Computed values

Formula & Symmetry & System & Functional & Computed minimum vertical band gap [eV] \\
\hline
C10H14O4Pt & P-1 & under 2 GPa & HSE06+D3 & 3.621 \\
ZrIrAs & F-43m & lattice parameters set to TiIrAs values & GGA-PBEsol & 1.375 \\
RbMgSbI6 & P312 & under 2 GPa & BEEF-vdW & 2.413 \\
Ga3BP4 & I-42m & under 12 GPa & MVS & 1.378 \\